DFT results

Crystal; Symmetry; Method; Calculated smallest direct gap from G0W0 with spin-orbit coupling [eV]; Calculated offset of the smallest direct gap above the band gap in G0W0 with SOC [eV]
Mg3Be2O2N2; R-3m; G₀W₀@r2SCAN; 6.29; 0.00
In2Si2O7; C2/m; G₀W₀@r2SCAN (with r2SCAN's spin-orbit coupling added); 5.81; 0.06